DFT results

[DFT (PBEsol)] breithauptite (NiSb) [P63/mmc], +3% uniaxial strain along [0001]: lowest optical phonon at the zone centre (negative if imaginary) = 135.8 cm⁻¹, resistivity from phonons at 300 K (in the basal plane) = 8.077 μΩ cm, resistivity from phonons at 300 K (along c) = 9.963 μΩ cm, electron-phonon coupling constant λ = 0.273, electrons' mean free path at 300 K = 11.84 nm
[DFT (PBEsol)] half-Heusler TiCoSb, at 8 GPa: lowest optical phonon at the zone centre (negative if imaginary) = 257.3 cm⁻¹, mean lattice thermal conductivity at 300 K = 31.94 W/(m K), mean lattice thermal conductivity at 300 K with a single isotope of each element = 32.76 W/(m K) [experiment: TiCoSb (half-Heusler, F-43m) at ambient pressure: thermal conductivity 8.07 W/(m K) (300 K, lattice part, electronic part subtracted by Wiedemann-Franz law)]
[EAM (force field)] Fe4Co3Ni [I4/mmm]: lowest optical phonon at the zone centre (negative if imaginary) = 140.4 cm⁻¹
[DFT (PBEsol)] TiWRuC [P-6m2]: lowest optical phonon at the zone centre (negative if imaginary) = 56.51 cm⁻¹
[DFT (PBE)] YB₂ [P6/mmm, hexagonal], on the lattice of ScB2: lowest optical phonon at the zone centre (negative if imaginary) = 456.1 cm⁻¹
[vdW-DF2] NaNGeO [R3m, rhombohedral]: lowest optical phonon at the zone centre (negative if imaginary) = 82.52 cm⁻¹
[PET-OMAD-S (machine-learned potential)] AlInSe2 [I4/mcm]: lowest optical phonon at the zone centre (negative if imaginary) = -109.4 cm⁻¹
[PET-OMAD-S (machine-learned potential)] Sb₃AlP₄ [P4̄m2, tetragonal]: lowest optical phonon at the zone centre (negative if imaginary) = -66.14 cm⁻¹
[PET-OMat-S (machine-learned potential)] TiTaN₂ [P6̄m2, hexagonal]: lowest optical phonon at the zone centre (negative if imaginary) = 175.3 cm⁻¹
[MACE-MPA-0 (machine-learned potential)] SrGa₄ [I4/mmm, tetragonal]: lowest optical phonon at the zone centre (negative if imaginary) = 32.50 cm⁻¹
[DFT (LDA)] AgCuAl₂ [P2/m, monoclinic]: lowest optical phonon at the zone centre (negative if imaginary) = 110.4 cm⁻¹
[PET-OMat-S (machine-learned potential)] B2 TiRu [Pm-3m], +3% biaxial strain in the (110) plane: lowest optical phonon at the zone centre (negative if imaginary) = 181.1 cm⁻¹